Q: What does r2SCAN+SOC give for holes in hexagonal Rb$_{2}$Se$_{2}$ (P$\bar{6}$2m, hexagonal) (remark: The undoped crystal's own electrons and holes change the coefficient by 10 μV/K or more up to 10¹⁹ per cm³ at 900 K, and the second set's often at heavier doping and lower temperature too. Those values hang on the gap, and on giving electrons and holes the same relaxation time. r2SCAN usually makes a gap too narrow. HSE06 gives these bands a gap of 1.74 eV)?
A: The Seebeck coefficient at 600 K (doping 1e+18 per cm³) is 743 μV/K, the Seebeck coefficient at 600 K (doping 1e+19 per cm³) is 545 μV/K, the Seebeck coefficient at 600 K (doping 1e+20 per cm³) is 349 μV/K and the Seebeck coefficient at 600 K (doping 1e+21 per cm³) is 170 μV/K.

Q: What does r2SCAN+SOC give for holes in trigonal As$_{2}$Sn$_{2}$Te$_{5}$ (P$\bar{3}$m1, trigonal) (remark: The undoped crystal's own electrons and holes change the coefficient by 10 μV/K or more up to 10¹⁹ per cm³ at 300 K, up to 10²⁰ at 600 K and up to 10²⁰ at 900 K, and the second set's often at heavier doping and lower temperature too. Those values hang on the gap, and on giving electrons and holes the same relaxation time. r2SCAN usually makes a gap too narrow)?
A: The Seebeck coefficient at 600 K (doping 1e+18 per cm³) is 90 μV/K, the Seebeck coefficient at 600 K (doping 1e+19 per cm³) is 115 μV/K and the Seebeck coefficient at 600 K (doping 1e+20 per cm³) is 159 μV/K.

Task: estimate the HSE06 result for electron carriers in tetragonal Bi$_{2}$ClErO$_{4}$ (P4/mmm, tetragonal).
Answer: Seebeck coefficient at 600 K (doping 1e+18 per cm³) -424 μV/K, Seebeck coefficient at 600 K (doping 1e+19 per cm³) -232 μV/K and Seebeck coefficient at 600 K (doping 1e+20 per cm³) -81 μV/K

Task: estimate the HSE06+SOC result for electron carriers in orthorhombic P$_{4}$Sr$_{3}$ (Fdd2, orthorhombic).
Answer: Seebeck coefficient at 600 K (doping 1e+18 per cm³) -647 μV/K, Seebeck coefficient at 600 K (doping 1e+19 per cm³) -449 μV/K, Seebeck coefficient at 600 K (doping 1e+20 per cm³) -257 μV/K and Seebeck coefficient at 600 K (doping 1e+21 per cm³) -84 μV/K

Task: estimate the HSE06+SOC result for electron carriers in monoclinic CrP$_{2}$ (C2/m, monoclinic).
Answer: Seebeck coefficient at 600 K (doping 1e+18 per cm³) 25 μV/K, Seebeck coefficient at 600 K (doping 1e+19 per cm³) 25 μV/K, Seebeck coefficient at 600 K (doping 1e+20 per cm³) 25 μV/K and Seebeck coefficient at 600 K (doping 1e+21 per cm³) 8 μV/K

Task: estimate the r2SCAN+SOC result for electrons in ZnAlAsSe (R3m).
Answer: Seebeck coefficient at 600 K (doping 1e+18 per cm³) -342 μV/K, Seebeck coefficient at 600 K (doping 1e+19 per cm³) -162 μV/K and Seebeck coefficient at 600 K (doping 1e+20 per cm³) -88 μV/K

Task: estimate the r2SCAN+SOC result for holes in double perovskite NbO$_{6}$ScSr$_{2}$ (P2$_{1}$/c, monoclinic).
Answer: Seebeck coefficient at 600 K (doping 1e+18 per cm³) 855 μV/K, Seebeck coefficient at 600 K (doping 1e+19 per cm³) 657 μV/K, Seebeck coefficient at 600 K (doping 1e+20 per cm³) 458 μV/K and Seebeck coefficient at 600 K (doping 1e+21 per cm³) 260 μV/K

Q: What does HSE06+SOC give for electron carriers in hexagonal BaGa$_{4}$O$_{7}$ (P6$_{3}$/m, hexagonal)?
A: The Seebeck coefficient at 600 K (doping 1e+18 per cm³) is -438 μV/K, the Seebeck coefficient at 600 K (doping 1e+19 per cm³) is -245 μV/K and the Seebeck coefficient at 600 K (doping 1e+20 per cm³) is -92 μV/K.

Task: estimate the HSE06+SOC result for holes in monoclinic La$_{2}$O$_{5}$Se$_{2}$Ti$_{2}$ (C2/m, monoclinic).
Answer: Seebeck coefficient at 600 K (doping 1e+18 per cm³) 532 μV/K, Seebeck coefficient at 600 K (doping 1e+19 per cm³) 334 μV/K, Seebeck coefficient at 600 K (doping 1e+20 per cm³) 141 μV/K and Seebeck coefficient at 600 K (doping 1e+21 per cm³) 57 μV/K

Q: What does HSE06+SOC give for holes in rhombohedral AlO$_{24}$P$_{6}$Ta$_{3}$ (R3, rhombohedral) (remark: The holes are so heavy that they may hop rather than move in bands, which the calculation assumes)?
A: The Seebeck coefficient at 600 K (doping 1e+18 per cm³) is 788 μV/K, the Seebeck coefficient at 600 K (doping 1e+19 per cm³) is 590 μV/K, the Seebeck coefficient at 600 K (doping 1e+20 per cm³) is 392 μV/K and the Seebeck coefficient at 600 K (doping 1e+21 per cm³) is 196 μV/K.

Q: What does HSE06+SOC give for holes in monoclinic CaF$_{7}$V (P2$_{1}$/m, monoclinic) (remark: The holes are so heavy that they may hop rather than move in bands, which the calculation assumes)?
A: The Seebeck coefficient at 600 K (doping 1e+18 per cm³) is 847 μV/K, the Seebeck coefficient at 600 K (doping 1e+19 per cm³) is 649 μV/K, the Seebeck coefficient at 600 K (doping 1e+20 per cm³) is 450 μV/K and the Seebeck coefficient at 600 K (doping 1e+21 per cm³) is 252 μV/K.

Task: estimate the r2SCAN+SOC result for electron carriers in stillwellite-type BO$_{5}$PPb.
Answer: Seebeck coefficient at 600 K (doping 1e+18 per cm³) -714 μV/K, Seebeck coefficient at 600 K (doping 1e+19 per cm³) -516 μV/K, Seebeck coefficient at 600 K (doping 1e+20 per cm³) -319 μV/K and Seebeck coefficient at 600 K (doping 1e+21 per cm³) -132 μV/K